Simulation summary

compound	space group	functional	result
Ag3Mg2P5O16	P2/c	r²SCAN	energy above the ground-state hull 3 meV atom⁻¹; cohesive energy 5.03 eV atom⁻¹; mass per unit volume 3.83 g/cm³
cubic FeBa$_2$SbO$_6$	Fm-3m, #225	r²SCAN+U	energy above the ground-state hull 0.0 meV atom⁻¹; mass per unit volume 6.82 g/cm³; spin-orbit-corrected formation energy per atom -2.428 eV atom⁻¹